Calculated properties

Formula; Space group; Functional; Remark; Net moment [μB/formula unit]
FeAl; Pm-3m; r2SCAN; other calculations of this phase find no net moment; 0.79
hafnium pyroarsenate; C2, #5; r2SCAN; -; 0.00
VZrSe2Te2; P3m1, #156; r²SCAN+rVV10+SOC; another spin order may be lower; 1.23
CoFeSi; P63/mmc, #194; mBEEF; -; 3.02